Computed values

| Formula | Space group | Case | Functional | Remark | γ_surf [J/m2] | expt. |
|---|---|---|---|---|---|---|
| monoclinic Al5GaSb6 | Cm | (010) surface, t_film = 19.8 Å | r2SCAN meta-GGA | doubtful: it includes the strain energy of another functional's geometry | 0.67 | - |
| tetragonal Ti4MoAl3 | I4/mmm | (114) surface | r2SCAN meta-GGA | - | 2.07 | - |
| rhombohedral Pd4Pb5 | R3m | (10-14) surface | r2SCAN+rVV10 | perhaps lowered by a distortion | 0.89 | - |
| tetragonal molybdenum digermanide | - | (001) surface | DFT (PBE) | - | 1.41 | - |
| orthorhombic Mn3Pd2Au | Cmmm | (010) surface, t_film = 18.1 Å | MACE-MPA-0 (machine-learned potential) | - | 1.38 | - |
| cubic ScNbOs2 | Fm-3m | (111) surface | r2SCAN meta-GGA | - | 3.06 | - |
| orthorhombic Zr3CN2 | Immm | (010) surface, t_film = 4.6 Å | r2SCAN meta-GGA | doubtful: it includes the strain energy of another functional's geometry | 1.67 | - |
| zircon-type hafnium silicate | - | (110) surface, t_film = 7.0 Å | DFT-LDA | doubtful: it includes the strain energy of another functional's geometry | 1.78 | - |
| monoclinic zirconia | - | (010) surface, t_film = 10.4 Å | MACE-MPA-0 (machine-learned potential) | - | 2.12 | ZrO2 (monoclinic, P21/c): mean surface energy = 3.4 J/m² (surface enthalpy, anhydrous surface, averaged over facets, calorimetry on nanoparticles) |
| B82-Zr2Al | P6_3/mmc | (11-20) surface, t_film = 9.7 Å | PET-OMat-S (machine-learned potential) | - | 1.54 | - |
| BaPb3 | Pm-3m | (110) surface | DFT (PBE) | - | 0.37 | - |
| cubic boron nitride | F-43m | (110) surface, t_film = 8.9 Å | RPBE | doubtful: it includes the strain energy of another functional's geometry | 2.85 | - |